Computed values

1. rhombohedral Ca₃Pd₇In₂ (space group R-3m): DFT-r2SCAN cell volume per atom 20 Å³ per atom